- Na4LiH5 in Immm: r2SCAN mass loss as H₂ in the first decomposition step 3.88 %
- BeH2 in Pnma: r2SCAN mass loss as H₂ in the first decomposition step 18.28 %